With r2SCAN shifted to the HSE06 gap, we obtain for xenotime-type DyAsO4 (remark: 4f levels left out) a photon energy at which the direct absorption coefficient reaches 1 μm⁻¹ of 6.42 eV, a calculated absorption onset energy minus bandgap of 0.34 eV, a photon energy at which the direct absorption coefficient reaches 10 μm⁻¹ of 7.23 eV, a direct-transition absorption coefficient α(589 nm) of 0.00 per μm and an ideal solar conversion efficiency of a 0.5 micron thick PV cell without phonon-assisted absorption of 0.0 %.
With r2SCAN+U, we obtain for Li2 Ni3 O8 Sb1 [R-3, No. 148] a Curie temperature (Tc) of 27 K, a mean-field transition temperature T_MF of 33 K, a Curie-Weiss temperature θ_CW of 33 K, a total magnon bandwidth W_mag of 30 meV, a magnon stiffness constant D of 75 meV Å² and an exchange stiffness constant of 0.63 pJ/m.